Calculated properties

r2SCAN predicts that Y3Ru2Zn4 (C2/m) has a ρλ along the worst axis of 27.0 ×10⁻¹⁶ Ω m².
r2SCAN predicts that tetragonal Ni2EuSiP (I4mm) has a ρλ along the worst axis of 16.4 ×10⁻¹⁶ Ω m².
r2SCAN predicts that orthorhombic Ga5RhSc3 (Amm2) has a ρλ along the worst axis of 41.6 ×10⁻¹⁶ Ω m².
r2SCAN predicts that monoclinic CoFe7 (P2/m) has a ρλ along the worst axis of 9.32 ×10⁻¹⁶ Ω m² and a current spin polarisation P of 56 %.
r2SCAN gives Sc6MgZn5 (Immm) a ρλ along the worst axis of 17.4 ×10⁻¹⁶ Ω m².
r2SCAN predicts that tetragonal Zn2Ni2Y (I4/mmm) has a ρλ along the worst axis of 31.9 ×10⁻¹⁶ Ω m².
r2SCAN gives Ca2CoC (I-42d) a ρλ along the worst axis of 362 ×10⁻¹⁶ Ω m².
r2SCAN gives rhombohedral AgMg3Sr2 (R-3m) a ρλ along the worst axis of 17.8 ×10⁻¹⁶ Ω m².
r2SCAN gives rhombohedral Hg6AgF12 (R-3) a ρλ along the worst axis of 60.0 ×10⁻¹⁶ Ω m².
r2SCAN gives orthorhombic Zn3Pd3Mg2 (Pmmm) a ρλ along the worst axis of 10.7 ×10⁻¹⁶ Ω m².
r2SCAN gives IrCuZn (C2/m) a ρλ along the worst axis of 20.2 ×10⁻¹⁶ Ω m².
r2SCAN predicts that tetragonal Ir3MnCa2Si4 (P-4m2) has a ρλ along the worst axis of 83.4 ×10⁻¹⁶ Ω m².